When Y₂MgGe₂ (P4/mbm, tetragonal) is calculated with HSE06 + SOC, the intrinsic σ/τ along the a axis at room temperature is 120 ×10¹⁸ per Ω m s, the intrinsic σ/τ along the a axis at 600 K is 120 ×10¹⁸ per Ω m s, the intrinsic σ/τ along the a axis at 900 K is 120 ×10¹⁸ per Ω m s, the undoped conductivity σ along lattice vector c divided by scattering time τ at room temperature is 230 ×10¹⁸ per Ω m s, the undoped conductivity σ along lattice vector c divided by scattering time τ at 600 K is 230 ×10¹⁸ per Ω m s and the undoped conductivity σ along lattice vector c divided by scattering time τ at 900 K is 230 ×10¹⁸ per Ω m s. When half-Heusler MgCuSb is calculated with HSE06 + SOC, the intrinsic conductivity normalised by the relaxation time τ at room temperature is 91 ×10¹⁸ per Ω m s, the intrinsic conductivity normalised by the relaxation time τ at 600 K is 93 ×10¹⁸ per Ω m s and the intrinsic conductivity normalised by the relaxation time τ at 900 K is 97 ×10¹⁸ per Ω m s. When Cs2PdSb2 (Cmcm) is calculated with r2SCAN + SOC (remark: The undoped crystal's own electrons and holes change the coefficient by 10 μV/K or more up to 10¹⁹ per cm³ at 900 K, and the second set's often at heavier doping and lower temperature too. Those values, of which some even have their sign reversed, hang on the gap, and on giving electrons and holes the same relaxation time. HSE06 gives these bands a gap of 1.23 eV), the intrinsic conductivity normalised by the relaxation time τ at 600 K is 0.0017 ×10¹⁸ per Ω m s and the intrinsic conductivity normalised by the relaxation time τ at 900 K is 0.060 ×10¹⁸ per Ω m s. We ran r2SCAN + SOC on magnesium germanium diphosphide (P4̄m2, tetragonal) (remark: The undoped crystal's own electrons and holes change the coefficient by 10 μV/K or more up to 10¹⁸ per cm³ at 600 K and up to 10¹⁹ at 900 K, and the second set's often at heavier doping and lower temperature too. Those values, of which some even have their sign reversed, hang on the gap, and on giving electrons and holes the same relaxation time. r2SCAN usually makes a gap too narrow. HSE06 gives these bands a gap of 1.01 eV) and found that its intrinsic conductivity normalised by the relaxation time τ at room temperature is 9.9e-05 ×10¹⁸ per Ω m s, its intrinsic conductivity normalised by the relaxation time τ at 600 K is 0.071 ×10¹⁸ per Ω m s and its intrinsic conductivity normalised by the relaxation time τ at 900 K is 0.78 ×10¹⁸ per Ω m s. We ran HSE06 + SOC on LaY₂N₃ (C2/m, monoclinic) and found that its σ/τ in the direction of maximum conductivity at zero doping and T = 600 K is 0.00043 ×10¹⁸ per Ω m s, its σ/τ in the direction of maximum conductivity at zero doping and T = 900 K is 0.027 ×10¹⁸ per Ω m s, its undoped electrical conductivity over relaxation time along the second principal axis at 600 K is 0.00043 ×10¹⁸ per Ω m s, its undoped electrical conductivity over relaxation time along the second principal axis at 900 K is 0.027 ×10¹⁸ per Ω m s, its smallest eigenvalue of the σ/τ tensor at zero doping and 600 K is 0.00042 ×10¹⁸ per Ω m s and its smallest eigenvalue of the σ/τ tensor at zero doping and 900 K is 0.026 ×10¹⁸ per Ω m s. We ran r2SCAN + SOC on GaGeAsS (P3m1, trigonal) (remark: The undoped crystal's own electrons and holes change the coefficient by 10 μV/K or more up to 10¹⁸ per cm³ at 900 K, and the second set's often at heavier doping and lower temperature too. Those values hang on the gap, and on giving electrons and holes the same relaxation time. r2SCAN usually makes a gap too narrow. HSE06 gives these bands a gap of 1.50 eV) and found that its intrinsic conductivity normalised by the relaxation time τ at 600 K is 0.00015 ×10¹⁸ per Ω m s and its intrinsic conductivity normalised by the relaxation time τ at 900 K is 0.011 ×10¹⁸ per Ω m s. When CdSnSbP (Cc, monoclinic) is calculated with HSE06 + SOC, the σ/τ in the direction of maximum conductivity at zero doping and T = 300 K is 1.7e-05 ×10¹⁸ per Ω m s, the σ/τ in the direction of maximum conductivity at zero doping and T = 600 K is 0.012 ×10¹⁸ per Ω m s, the σ/τ in the direction of maximum conductivity at zero doping and T = 900 K is 0.14 ×10¹⁸ per Ω m s, the undoped electrical conductivity over relaxation time along the second principal axis at room temperature is 1.1e-05 ×10¹⁸ per Ω m s, the undoped electrical conductivity over relaxation time along the second principal axis at 600 K is 0.0083 ×10¹⁸ per Ω m s and the undoped electrical conductivity over relaxation time along the second principal axis at 900 K is 0.10 ×10¹⁸ per Ω m s. We ran r2SCAN + SOC on Au2O(SeO3)2 (Pba2) (remark: The undoped crystal's own electrons and holes change the coefficient by 10 μV/K or more up to 10¹⁸ per cm³ at 900 K, and the second set's often at heavier doping and lower temperature too. Those values hang on the gap, and on giving electrons and holes the same relaxation time. r2SCAN usually makes a gap too narrow. HSE06 gives these bands a gap of 3.03 eV; The holes are so heavy that they may hop rather than move in bands, which the calculation assumes) and found that its intrinsic σ/τ along the a axis at 900 K is 0.00028 ×10¹⁸ per Ω m s, its intrinsic σ/τ along b at 900 K is 0.00057 ×10¹⁸ per Ω m s and its undoped conductivity σ along lattice vector c divided by scattering time τ at 900 K is 0.00015 ×10¹⁸ per Ω m s. When β′-arsenic(III) telluride is calculated with HSE, the intrinsic conductivity normalised by the relaxation time τ at room temperature is 2.3e-05 ×10¹⁸ per Ω m s, the intrinsic conductivity normalised by the relaxation time τ at 600 K is 0.030 ×10¹⁸ per Ω m s and the intrinsic conductivity normalised by the relaxation time τ at 900 K is 0.43 ×10¹⁸ per Ω m s. When YSbS₃ (P2₁/m, monoclinic) is calculated with r2SCAN + SOC (remark: The undoped crystal's own electrons and holes change the coefficient by 10 μV/K or more up to 10¹⁸ per cm³ at 900 K, and the second set's often at heavier doping and lower temperature too. Those values hang on the gap, and on giving electrons and holes the same relaxation time. r2SCAN usually makes a gap too narrow. HSE06 gives these bands a gap of 1.36 eV), the σ/τ in the direction of maximum conductivity at zero doping and T = 600 K is 0.00097 ×10¹⁸ per Ω m s, the σ/τ in the direction of maximum conductivity at zero doping and T = 900 K is 0.047 ×10¹⁸ per Ω m s, the undoped electrical conductivity over relaxation time along the second principal axis at 600 K is 0.00036 ×10¹⁸ per Ω m s, the undoped electrical conductivity over relaxation time along the second principal axis at 900 K is 0.012 ×10¹⁸ per Ω m s, the smallest eigenvalue of the σ/τ tensor at zero doping and 600 K is 0.00021 ×10¹⁸ per Ω m s and the smallest eigenvalue of the σ/τ tensor at zero doping and 900 K is 0.0079 ×10¹⁸ per Ω m s. When half-Heusler TiPdSn (F4̄3m, cubic) is calculated with r2SCAN + SOC (remark: The undoped crystal's own electrons and holes change the coefficient by 10 μV/K or more up to 10¹⁹ per cm³ at 600 K and up to 10²⁰ at 900 K, and the second set's often at heavier doping and lower temperature too. Those values, of which some even have their sign reversed, hang on the gap, and on giving electrons and holes the same relaxation time. HSE06 gives these bands a gap of 0.71 eV), the intrinsic conductivity normalised by the relaxation time τ at room temperature is 0.00018 ×10¹⁸ per Ω m s, the intrinsic conductivity normalised by the relaxation time τ at 600 K is 0.083 ×10¹⁸ per Ω m s and the intrinsic conductivity normalised by the relaxation time τ at 900 K is 0.83 ×10¹⁸ per Ω m s. When Ga2MoO6 (P42/mnm) is calculated with r2SCAN + SOC (remark: The undoped crystal's own electrons and holes change the coefficient by 10 μV/K or more up to 10¹⁸ per cm³ at 900 K, and the second set's often at heavier doping and lower temperature too. Those values hang on the gap, and on giving electrons and holes the same relaxation time. r2SCAN usually makes a gap too narrow. HSE06 gives these bands a gap of 2.00 eV), the intrinsic σ/τ along the a axis at 600 K is 0.00022 ×10¹⁸ per Ω m s, the intrinsic σ/τ along the a axis at 900 K is 0.0099 ×10¹⁸ per Ω m s, the undoped conductivity σ along lattice vector c divided by scattering time τ at 600 K is 0.00047 ×10¹⁸ per Ω m s and the undoped conductivity σ along lattice vector c divided by scattering time τ at 900 K is 0.022 ×10¹⁸ per Ω m s.